Computed values

We ran r2SCAN+U on Co3TiO8 in P63mc and found that its splitting between the top valence band and the next same-spin band is 0.00 eV.
When KNaMoF₆ in P3̄1c is calculated with r2SCAN+U, the splitting between the top valence band and the next same-spin band is 0.00 eV.
When SrCr₁₀O₁₅ in Cmce is calculated with r2SCAN+U, the splitting between the top valence band and the next same-spin band is 0.00 eV.
When CuMnSbO6 in P42nm is calculated with r2SCAN+U, the splitting between the top valence band and the next same-spin band is 0.34 eV.
When Ca₃Mn₂Ge₃O₁₂ garnet in I4₁/a is calculated with r2SCAN+U, the splitting between the top valence band and the next same-spin band is 0.00 eV.
When Sr2Ag(BO3)2 in C2/m is calculated with r²SCAN, the splitting between the top valence band and the next same-spin band is 0.67 eV.
We ran r²SCAN on CaP3O9 in C2221 and found that its splitting between the top valence band and the next same-spin band is 0.00 eV and its absolute energy difference between the majority- and minority-spin VBMs is 0.05 eV.
When NaCuNpSe₃ in Cmcm is calculated with r²SCAN, the splitting between the top valence band and the next same-spin band is 0.00 eV.
When Rb₂CuAuF₆ in I4/mmm is calculated with r²SCAN, the splitting between the top valence band and the next same-spin band is 0.62 eV.
We ran r2SCAN+U on Mn₂ScTaO₆ in P2₁/c and found that its splitting between the top valence band and the next same-spin band is 0.03 eV.
We ran r2SCAN+U on CrSnO(BO3) in Pnma and found that its splitting between the top valence band and the next same-spin band is 0.42 eV.
When K₂FeSnCl₆ in P1̄ is calculated with r2SCAN+U+rVV10, the splitting between the top valence band and the next same-spin band is 0.23 eV.